DFT results

Calculations on RhPO4 (Cmcm) with r2SCAN yield a unit cell volume (Z = 4) of 255.4 Å³. Calculations on Y6Si2BiTe3 (C2/m, No. 12) with r2SCAN+rVV10 yield a unit cell volume of 678.0 Å³ and a number of formula units Z of 2. With HSEsol, we obtain for TiNb2O6 (Pmn2_1, No. 31) a unit cell volume of 198.2 Å³ and a number of atoms in the cell of 18. With r2SCAN, we obtain for θ-Al2Cu (I4/mcm, No. 140) a unit cell volume of 172.5 Å³ and a number of atoms in the cell of 12. With r2SCAN, we obtain for Ca3La2Ir2 (C2/m) a unit cell volume (Z = 2) of 420.0 Å³ and a volume per atom of 30.00 Å³. Calculations on FeTaTe4 (P2/m, No. 10) with rev-vdW-DF2 yield a unit cell volume of 154.1 Å³ and a number of formula units Z of 1. With SevenNet-l3i5 (machine-learned potential), we obtain for ordered MgS0.5Se0.5 (P3m1, No. 156) a unit cell volume (8 atoms) of 199.8 Å³. Calculations on SrSnAs2 (P2/m) with r2SCAN+rVV10 yield a unit cell volume (Z = 2) of 234.4 Å³ and a volume per atom of 29.30 Å³. Calculations on PtAlPb (Imma) with LDA yield a unit cell volume (Z = 4) of 226.8 Å³. With WC, we obtain for rock-salt stannous sulfide (Fm-3m, No. 225) a unit cell volume of 189.9 Å³ and a number of formula units Z of 4. With rVV10, we obtain for InSbSeTe2 (Cm, No. 8) a unit cell volume of 310.4 Å³, a number of atoms in the cell of 10 and a volume per atom of 31.04 Å³. With PET-OMat-S+D3(BJ) (machine-learned potential), we obtain for NaLi2Sb (Fm-3m, No. 225) a unit cell volume of 292.9 Å³ and a number of atoms in the cell of 16. Calculations on Li4Ba3Cu2Ge2SiS12 (C2, No. 5) with r2SCAN yield a unit cell volume (48 atoms) of 1072 Å³. With r2SCAN, we obtain for Ca4Ga6O12S (I-43m) a unit cell volume of 793.6 Å³ and a number of atoms in the cell of 46. Calculations on Co2TeO6 (P4_2/mnm, No. 136) with PBE+U yield a unit cell volume (Z = 2) of 192.4 Å³. With MACE-MPA-0 (machine-learned potential), we obtain for Co6Ru (C2/m) a unit cell volume (Z = 2) of 160.0 Å³.